The (0001) face of trigonal Nb3TeI3Cl4 (P3m1, no. 156) was studied in band alignment in G0W0 (on r2SCAN's bands) (remark: from the mean of two unlike faces), where its surface ionization energy (G0W0) equals 6.11 eV and its surface one-shot GW electron affinity at the most stable facet equals 4.60 eV.

Within band alignment in G0W0 (on r2SCAN's bands), the (010) face of monoclinic Li2In2SiS6 (Cc, no. 9) is found to have a surface ionization energy (G0W0) of 8.01 eV and a surface EA (G0W0) of 4.15 eV.